Computed values

We ran r2SCAN+rVV10 on ICl (Cmcm) and found that its cell volume is 269.5 Å³, its number of atoms in the cell is 8 and its volume per atom is 33.69 Å³.
When monoclinic AlO₆TaTi (Pc) is calculated with BEEF-vdW, the cell volume is 192.2 Å³ and the number of formula units Z is 2.
We ran MACE-MPA-0 (machine-learned potential) on ferrite (Fe) and found that its cell volume (2 atoms) is 23.80 Å³ and its volume per atom is 11.90 Å³.
We ran PET-MAD-S 1.6 (machine-learned potential) on monoclinic GeSn₅Y₄ (C2/m) and found that its cell volume is 528.8 Å³, its number of formula units Z is 2 and its volume per atom is 26.44 Å³.
We ran GGA-PBEsol on tetragonal Al₂TiW₂ (P4/mbm) and found that its cell volume (Z = 2) is 152.2 Å³.
We ran MS0 on cubic LiNiSnY (F4̄3m) and found that its cell volume is 273.9 Å³, its number of formula units Z is 4 and its volume per atom is 17.12 Å³.
When Fe6Al5Ga3 (Pm) is calculated with r²SCAN (remark: doubtful), the cell volume (14 atoms) is 190.6 Å³ and the volume per atom is 13.61 Å³.
When hexagonal Al₂P₃Sc (P6̄m2) is calculated with PET-OMAD-S (machine-learned potential), the cell volume is 100.5 Å³, the number of formula units Z is 1 and the volume per atom is 16.75 Å³.
We ran SCAN+rVV10 on Nb3Ir (Pm-3n) and found that its cell volume is 133.7 Å³ and its number of atoms in the cell is 8.
When orthorhombic ordered Al₀.₅In₀.₅ (Imma) is calculated with PET-OMAD-S (machine-learned potential), the cell volume is 338.9 Å³ and the number of atoms in the cell is 16.
We ran BEEF-vdW on NaNO2 (Imm2) and found that its cell volume is 112.8 Å³ and its number of formula units Z is 2.
When rhombohedral CRe₃ (R3̄c) is calculated with r²SCAN, the cell volume (hexagonal axes) is 301.0 Å³ and the number of atoms in the cell is 24.